CrB-type ScSi | r2SCAN meta-GGA | maximum distance from Sc to its first-shell neighbors: 2.952 Å